- YRh$_{2}$(111) surface (Fd$\bar{3}$m, No. 227), Rh termination above Y: r2SCAN vacuum work function 3.2 eV